Simulation summary

Crystal & Symmetry & Theory & Remark & Total spin moment per formula unit [μB] \\
\hline
BaCr2O4 & Pmmn & r2SCAN+U & - & 0.00 \\
FeNiB2 & I41md & GGA-PBEsol & other calculations of this phase find no net moment & 0.78 \\
TaCrC2 & R-3m & rSCAN & another spin order may be lower & 2.20 \\
Ba2InSbS5 & Pnma & r2SCAN+rVV10 & - & 0.00 \\